Crystal & Space group & Theory & Average net Bader charge per Sc atom [e] & Average net Bader charge per Ni atom [e] & Average net Bader charge per B atom [e] \\
\hline
ScNi2B4 & Immm & r²SCAN & 1.56 & 0.20 & -0.49 \\